HSE06 + spin-orbit coupling predicts that holes in the valence band of triclinic K$_{4}$PdP$_{2}$S$_{8}$ (P$\bar{1}$, #2) has a highest power factor normalised by the relaxation time at 300 K of 7.9 ×10¹⁰ W/(m K² s), a highest power factor normalised by the relaxation time at 600 K of 11 ×10¹⁰ W/(m K² s) and a highest power factor normalised by the relaxation time at 900 K of 12 ×10¹⁰ W/(m K² s). r2SCAN + spin-orbit coupling predicts that holes in the valence band of trigonal LaAlTeO$_{6}$ (P$\bar{3}$1c, #163) has a highest power factor normalised by the relaxation time at 300 K of 19 ×10¹⁰ W/(m K² s), a highest power factor normalised by the relaxation time at 600 K of 25 ×10¹⁰ W/(m K² s) and a highest power factor normalised by the relaxation time at 900 K of 25 ×10¹⁰ W/(m K² s). HSE06 + spin-orbit coupling gives electrons in Mg2Sn3O8 (P63mc) a highest power factor normalised by the relaxation time at 300 K of 2.3 ×10¹⁰ W/(m K² s), a highest power factor normalised by the relaxation time at 600 K of 6.4 ×10¹⁰ W/(m K² s) and a highest power factor normalised by the relaxation time at 900 K of 12 ×10¹⁰ W/(m K² s). HSE06 + spin-orbit coupling predicts that n-type carriers in monoclinic Li$_{4}$Sr$_{3}$Ge$_{2}$N$_{6}$ (C2/m, #12) has a highest power factor normalised by the relaxation time at 300 K of 9.4 ×10¹⁰ W/(m K² s), a highest power factor normalised by the relaxation time at 600 K of 27 ×10¹⁰ W/(m K² s) and a highest power factor normalised by the relaxation time at 900 K of 44 ×10¹⁰ W/(m K² s). HSE06 + spin-orbit coupling predicts that n-type carriers in orthorhombic AgInTeSe (I2$_{1}$2$_{1}$2$_{1}$, #24) has a highest power factor normalised by the relaxation time at 300 K of 1.1 ×10¹⁰ W/(m K² s), a highest power factor normalised by the relaxation time at 600 K of 3.1 ×10¹⁰ W/(m K² s) and a highest power factor normalised by the relaxation time at 900 K of 5.7 ×10¹⁰ W/(m K² s). HSE06 + spin-orbit coupling predicts that n-type carriers in tetragonal Al$_{2}$GeSe (I$\bar{4}$2d, #122) has a highest power factor normalised by the relaxation time at 300 K of 6.8 ×10¹⁰ W/(m K² s), a highest power factor normalised by the relaxation time at 600 K of 21 ×10¹⁰ W/(m K² s) and a highest power factor normalised by the relaxation time at 900 K of 47 ×10¹⁰ W/(m K² s). HSE06 + spin-orbit coupling gives holes in Bi4Te5Se (C2/m) a highest power factor normalised by the relaxation time at 300 K of 3.7 ×10¹⁰ W/(m K² s), a highest power factor normalised by the relaxation time at 600 K of 4.1 ×10¹⁰ W/(m K² s) and a highest power factor normalised by the relaxation time at 900 K of 1.8 ×10¹⁰ W/(m K² s). HSE06 + spin-orbit coupling gives n-type carriers in rhombohedral MgCdTeSe (R3m, #160) a highest power factor normalised by the relaxation time at 300 K of 1.6 ×10¹⁰ W/(m K² s), a highest power factor normalised by the relaxation time at 600 K of 4.4 ×10¹⁰ W/(m K² s) and a highest power factor normalised by the relaxation time at 900 K of 8.0 ×10¹⁰ W/(m K² s). r2SCAN + spin-orbit coupling predicts that n-type carriers in orthorhombic CaTiO$_{3}$ has a highest power factor normalised by the relaxation time at 300 K of 32 ×10¹⁰ W/(m K² s), a highest power factor normalised by the relaxation time at 600 K of 71 ×10¹⁰ W/(m K² s) and a highest power factor normalised by the relaxation time at 900 K of 100 ×10¹⁰ W/(m K² s). r2SCAN + spin-orbit coupling gives holes in the valence band of columbite CaNb$_{2}$O$_{6}$ a highest power factor normalised by the relaxation time at 300 K of 12 ×10¹⁰ W/(m K² s), a highest power factor normalised by the relaxation time at 600 K of 21 ×10¹⁰ W/(m K² s) and a highest power factor normalised by the relaxation time at 900 K of 23 ×10¹⁰ W/(m K² s). r2SCAN + spin-orbit coupling predicts that n-type carriers in hexagonal Ca$_{6}$GaN$_{5}$ (P6$_{3}$/mcm, #193) (remark: The undoped crystal's own electrons and holes change the coefficient by 10 μV/K or more up to 10¹⁸ per cm³ at 900 K, and the second set's often at heavier doping and lower temperature too. Those values hang on the gap, and on giving electrons and holes the same relaxation time. r2SCAN usually makes a gap too narrow) has a highest power factor normalised by the relaxation time at 300 K of 2.5 ×10¹⁰ W/(m K² s), a highest power factor normalised by the relaxation time at 600 K of 7.0 ×10¹⁰ W/(m K² s) and a highest power factor normalised by the relaxation time at 900 K of 13 ×10¹⁰ W/(m K² s). HSE06 + spin-orbit coupling predicts that n-type carriers in hexagonal LiBaAs (P$\bar{6}$m2, #187) has a maximum power factor per unit relaxation time (PF/τ) for Seebeck magnitudes ≥ 100 μV/K at 300 K of 2.8 ×10¹⁰ W/(m K² s). r2SCAN + spin-orbit coupling predicts that n-type carriers in monoclinic Sn$_{2}$WO$_{5}$ (P2$_{1}$/c, #14) has a highest power factor normalised by the relaxation time at 300 K of 5.2 ×10¹⁰ W/(m K² s), a highest power factor normalised by the relaxation time at 600 K of 6.5 ×10¹⁰ W/(m K² s) and a highest power factor normalised by the relaxation time at 900 K of 6.5 ×10¹⁰ W/(m K² s). HSE06 + spin-orbit coupling gives n-type carriers in orthorhombic ZrP$_{2}$O$_{7}$ (Pnnm, #58) a highest power factor normalised by the relaxation time at 300 K of 6.1 ×10¹⁰ W/(m K² s), a highest power factor normalised by the relaxation time at 600 K of 18 ×10¹⁰ W/(m K² s) and a highest power factor normalised by the relaxation time at 900 K of 28 ×10¹⁰ W/(m K² s). r2SCAN + spin-orbit coupling predicts that holes in LiSmGe (P-62m) (remark: The undoped crystal's own electrons and holes change the coefficient by 10 μV/K or more up to 10²⁰ per cm³ at 300 K, up to 10²⁰ at 600 K and up to 10²¹ at 900 K, and the second set's often at heavier doping and lower temperature too. Those values, of which some even have their sign reversed, hang on the overlap, and on giving electrons and holes the same relaxation time. r2SCAN can close a real gap. In the DFT code and without spin-orbit coupling, HSE06 gives these bands no gap) has a highest power factor normalised by the relaxation time at 300 K of 11 ×10¹⁰ W/(m K² s), a highest power factor normalised by the relaxation time at 600 K of 33 ×10¹⁰ W/(m K² s) and a highest power factor normalised by the relaxation time at 900 K of 46 ×10¹⁰ W/(m K² s). HSE06 + spin-orbit coupling gives holes in the valence band of monoclinic Mg$_{2}$Nb$_{2}$O$_{7}$ (C2/m, #12) a maximum power factor per unit relaxation time (PF/τ) for Seebeck magnitudes ≥ 100 μV/K at 300 K of 7.5 ×10¹⁰ W/(m K² s). r2SCAN + spin-orbit coupling gives n-type carriers in rhombohedral BiSbTe$_{2}$S (R3m, #160) (remark: The undoped crystal's own electrons and holes change the coefficient by 10 μV/K or more up to 10¹⁸ per cm³ at 300 K, up to 10¹⁹ at 600 K and up to 10¹⁹ at 900 K, and the second set's often at heavier doping and lower temperature too. Those values hang on the gap, and on giving electrons and holes the same relaxation time. r2SCAN usually makes a gap too narrow. HSE06 gives these bands a gap of 0.05 eV) a highest power factor normalised by the relaxation time at 900 K of 23 ×10¹⁰ W/(m K² s). HSE06 + spin-orbit coupling gives holes in the valence band of FeSi-type PdGa a highest power factor normalised by the relaxation time at 300 K of 4.6 ×10¹⁰ W/(m K² s), a highest power factor normalised by the relaxation time at 600 K of 16 ×10¹⁰ W/(m K² s) and a highest power factor normalised by the relaxation time at 900 K of 28 ×10¹⁰ W/(m K² s). HSE06 + spin-orbit coupling predicts that n-type carriers in rhombohedral BaSrBiSbO$_{6}$ (R3, #146) has a maximum power factor per unit relaxation time (PF/τ) for Seebeck magnitudes ≥ 100 μV/K at 300 K of 8.5 ×10¹⁰ W/(m K² s). HSE06 + spin-orbit coupling predicts that electrons in BaSr3Ti4O12 (P4/mmm) has a highest power factor normalised by the relaxation time at 300 K of 22 ×10¹⁰ W/(m K² s), a highest power factor normalised by the relaxation time at 600 K of 61 ×10¹⁰ W/(m K² s) and a highest power factor normalised by the relaxation time at 900 K of 96 ×10¹⁰ W/(m K² s). HSE06 + spin-orbit coupling predicts that holes in the valence band of orthorhombic Rb$_{2}$Pt$_{3}$S$_{4}$ (Fmmm, #69) has a highest power factor normalised by the relaxation time at 300 K of 4.8 ×10¹⁰ W/(m K² s), a highest power factor normalised by the relaxation time at 600 K of 11 ×10¹⁰ W/(m K² s) and a highest power factor normalised by the relaxation time at 900 K of 14 ×10¹⁰ W/(m K² s). HSE06 + spin-orbit coupling gives n-type carriers in orthorhombic LaGaOS$_{2}$ (Pbcm, #57) a maximum power factor per unit relaxation time (PF/τ) for Seebeck magnitudes ≥ 100 μV/K at 600 K of 10 ×10¹⁰ W/(m K² s). HSE06 + spin-orbit coupling predicts that holes in the valence band of tetragonal CaAgSeF (P4/nmm, #129) has a highest power factor normalised by the relaxation time at 300 K of 16 ×10¹⁰ W/(m K² s), a highest power factor normalised by the relaxation time at 600 K of 42 ×10¹⁰ W/(m K² s) and a highest power factor normalised by the relaxation time at 900 K of 62 ×10¹⁰ W/(m K² s). HSE06 + spin-orbit coupling predicts that holes in the valence band of monoclinic Zn$_{2}$Sn$_{3}$O$_{8}$ (C2/m, #12) has a highest power factor normalised by the relaxation time at 300 K of 22 ×10¹⁰ W/(m K² s), a highest power factor normalised by the relaxation time at 600 K of 39 ×10¹⁰ W/(m K² s) and a highest power factor normalised by the relaxation time at 900 K of 44 ×10¹⁰ W/(m K² s). HSE06 + spin-orbit coupling predicts that holes in Ag3VSe2S2 (Cmm2) has a highest power factor normalised by the relaxation time at 300 K of 14 ×10¹⁰ W/(m K² s), a highest power factor normalised by the relaxation time at 600 K of 38 ×10¹⁰ W/(m K² s) and a highest power factor normalised by the relaxation time at 900 K of 59 ×10¹⁰ W/(m K² s). HSE06 + spin-orbit coupling gives holes in the valence band of tetragonal CsLaNb$_{2}$O$_{7}$ (P4/mmm, #123) a highest power factor normalised by the relaxation time at 300 K of 12 ×10¹⁰ W/(m K² s), a highest power factor normalised by the relaxation time at 600 K of 28 ×10¹⁰ W/(m K² s) and a highest power factor normalised by the relaxation time at 900 K of 38 ×10¹⁰ W/(m K² s). HSE06 + spin-orbit coupling gives electrons in Y2Hf2O5S2 (I4/mmm) a highest power factor normalised by the relaxation time at 300 K of 5.0 ×10¹⁰ W/(m K² s), a highest power factor normalised by the relaxation time at 600 K of 12 ×10¹⁰ W/(m K² s) and a highest power factor normalised by the relaxation time at 900 K of 22 ×10¹⁰ W/(m K² s). hybrid DFT (HSE06) gives n-type carriers in β′-As$_{2}$Te$_{3}$ a highest power factor normalised by the relaxation time at 300 K of 20 ×10¹⁰ W/(m K² s), a highest power factor normalised by the relaxation time at 600 K of 50 ×10¹⁰ W/(m K² s) and a highest power factor normalised by the relaxation time at 900 K of 72 ×10¹⁰ W/(m K² s). r2SCAN + spin-orbit coupling gives holes in the valence band of tetragonal Ba$_{2}$TeF$_{2}$ (I4/mmm, #139) a highest power factor normalised by the relaxation time at 300 K of 23 ×10¹⁰ W/(m K² s), a highest power factor normalised by the relaxation time at 600 K of 51 ×10¹⁰ W/(m K² s) and a highest power factor normalised by the relaxation time at 900 K of 72 ×10¹⁰ W/(m K² s). r2SCAN + spin-orbit coupling predicts that n-type carriers in trigonal CaIr$_{2}$P$_{2}$ (P3$_{2}$21, #154) (remark: The undoped crystal's own electrons and holes change the coefficient by 10 μV/K or more up to 10¹⁸ per cm³ at 300 K, up to 10¹⁹ at 600 K and up to 10²⁰ at 900 K, and the second set's often at heavier doping and lower temperature too. Those values hang on the gap, and on giving electrons and holes the same relaxation time. r2SCAN usually makes a gap too narrow. HSE06 gives these bands a gap of 0.57 eV) has a maximum power factor per unit relaxation time (PF/τ) for Seebeck magnitudes ≥ 100 μV/K at 300 K of 18 ×10¹⁰ W/(m K² s). r2SCAN + spin-orbit coupling gives holes in the valence band of tetragonal CaHI (P4/nmm, #129) a maximum power factor per unit relaxation time (PF/τ) for Seebeck magnitudes ≥ 100 μV/K at 600 K of 14 ×10¹⁰ W/(m K² s). HSE06 + spin-orbit coupling predicts that holes in the valence band of rhombohedral LaOF (R$\bar{3}$m, #166) has a highest power factor normalised by the relaxation time at 300 K of 17 ×10¹⁰ W/(m K² s), a highest power factor normalised by the relaxation time at 600 K of 33 ×10¹⁰ W/(m K² s) and a highest power factor normalised by the relaxation time at 900 K of 42 ×10¹⁰ W/(m K² s).